Computed values

At the HSE06+SOC level, electron carriers in GaSnF5 (C2/c, #15) shows a highest power factor over relaxation time (300 K) of 7.0 ×10¹⁰ W/(m K² s), a highest power factor over relaxation time (600 K) of 24 ×10¹⁰ W/(m K² s) and a highest power factor over relaxation time (900 K) of 45 ×10¹⁰ W/(m K² s). According to HSE06+SOC, p-type transport in C10H14CuIS2 (C2/m, #12) (remark: The holes are so heavy that they may hop rather than move in bands, which the calculation assumes) has a highest power factor over relaxation time (300 K) of 2.4 ×10¹⁰ W/(m K² s), a highest power factor over relaxation time (600 K) of 1.5 ×10¹⁰ W/(m K² s) and a highest power factor over relaxation time (900 K) of 1.3 ×10¹⁰ W/(m K² s). At the r2SCAN+SOC level, electron carriers in Ba2SrCaTe4 (P2/m, #10) shows a highest power factor over relaxation time (300 K) of 10 ×10¹⁰ W/(m K² s), a highest power factor over relaxation time (600 K) of 28 ×10¹⁰ W/(m K² s) and a highest power factor over relaxation time (900 K) of 52 ×10¹⁰ W/(m K² s). According to HSE06+SOC, electron carriers in RbAg3S2 (C2/m, #12) has a highest power factor over relaxation time (300 K) of 2.0 ×10¹⁰ W/(m K² s) and a highest power factor over relaxation time (600 K) of 5.7 ×10¹⁰ W/(m K² s). At the HSE level, electron carriers in DyAgTe2 (P-42_1m, #113) shows a highest power factor over relaxation time (300 K) of 11 ×10¹⁰ W/(m K² s), a highest power factor over relaxation time (600 K) of 38 ×10¹⁰ W/(m K² s) and a highest power factor over relaxation time (900 K) of 71 ×10¹⁰ W/(m K² s). At the r2SCAN+SOC level, p-type transport in ordered MgTe0.75S0.25 (Pmm2, #25) shows a highest power factor over relaxation time (300 K) of 8.3 ×10¹⁰ W/(m K² s), a highest power factor over relaxation time (600 K) of 14 ×10¹⁰ W/(m K² s) and a highest power factor over relaxation time (900 K) of 20 ×10¹⁰ W/(m K² s). At the r2SCAN+SOC level, holes in CoAsS (P213) (remark: The undoped crystal's own electrons and holes change the coefficient by 10 μV/K or more up to 10¹⁸ per cm³ at 900 K, and the second set's often at heavier doping and lower temperature too. Those values hang on the gap, and on giving electrons and holes the same relaxation time. r2SCAN usually makes a gap too narrow. HSE06 gives these bands a gap of 1.72 eV) shows a highest power factor over relaxation time (300 K) of 30 ×10¹⁰ W/(m K² s), a highest power factor over relaxation time (600 K) of 61 ×10¹⁰ W/(m K² s) and a highest power factor over relaxation time (900 K) of 77 ×10¹⁰ W/(m K² s). According to HSE06+SOC, electron carriers in Sr2Zn3O5 (Immm, #71) has a highest power factor over relaxation time (300 K) of 2.4 ×10¹⁰ W/(m K² s), a highest power factor over relaxation time (600 K) of 6.5 ×10¹⁰ W/(m K² s) and a highest power factor over relaxation time (900 K) of 13 ×10¹⁰ W/(m K² s). According to r2SCAN+SOC, electrons in BaPd(SeO3)2 (C2/c) has a highest power factor over relaxation time (300 K) of 17 ×10¹⁰ W/(m K² s), a highest power factor over relaxation time (600 K) of 24 ×10¹⁰ W/(m K² s) and a highest power factor over relaxation time (900 K) of 27 ×10¹⁰ W/(m K² s). According to HSE06+SOC, p-type transport in Sb4Se3 (R-3m, #166) has a highest power factor over relaxation time (300 K) of 11 ×10¹⁰ W/(m K² s), a highest power factor over relaxation time (600 K) of 27 ×10¹⁰ W/(m K² s) and a highest power factor over relaxation time (900 K) of 30 ×10¹⁰ W/(m K² s). According to r2SCAN+SOC, p-type transport in rhombohedral boron carbide has a highest power factor over relaxation time (300 K) of 35 ×10¹⁰ W/(m K² s), a highest power factor over relaxation time (600 K) of 64 ×10¹⁰ W/(m K² s) and a highest power factor over relaxation time (900 K) of 90 ×10¹⁰ W/(m K² s). At the r2SCAN+SOC level, p-type transport in lead metavanadate (C2/m, #12) shows a highest power factor over relaxation time (300 K) of 9.3 ×10¹⁰ W/(m K² s), a highest power factor over relaxation time (600 K) of 15 ×10¹⁰ W/(m K² s) and a highest power factor over relaxation time (900 K) of 19 ×10¹⁰ W/(m K² s).